Calculated properties

Task: estimate the SevenNet-0+D3(BJ) (machine-learned potential) result for the neutral point defect Vac_As in SrAl2As2 (P6_3/mmc) (40-atom cell, from the pure elements).
Answer: formation energy 2.58 eV

Q: What does r²SCAN+rVV10 give for CdSnBi2 (Fm-3m) (remark: elastically unstable)?
A: The elastic constant (C11) is 45.9 GPa, the elastic constant (C12) is 59.6 GPa and the elastic constant (C44) is 12.0 GPa.

Q: What does r²SCAN+rVV10 give for AgZn2AlTe4 (I-4)?
A: The formation energy is -0.45 eV/atom.

Task: estimate the DFT-r2SCAN result for CsLiMo3O10 (Pnma).
Answer: r2SCAN gap without the coupling 3.08 eV

Q: What does DFT-r2SCAN give for CaNbGe (P4/nmm)?
A: The absorption of a small sphere in water (400 to 700 nm) is 10 μm²/μm³ and the absorption of a small sphere in water (700 to 1350 nm) is 5.2 μm²/μm³.

Q: What does DFT-r2SCAN give for YPd3Cu2 (P6/mmm)?
A: The colour CIELAB (L*) is 83, the colour CIELAB (a*) is 0.00, the colour CIELAB (b*) is 1 and the colour CIELAB (C*) is 1.

Q: What does DFT-r2SCAN give for Si3C (P-4m2)?
A: The zero point swelling is 0.64 % of volume, the volume at 300 K is 14.81 Å³/atom, the density at 300 K is 2.70 g/cm³, the static bulk modulus is 132 GPa, the bulk modulus at 0 K is 129 GPa and the bulk modulus at 300 K is 129 GPa.

Task: estimate the DFT-r2SCAN result for a disordered solid solution of Ru0.033B0.967As (F-43m).
Answer: formation energy -0.06 eV/atom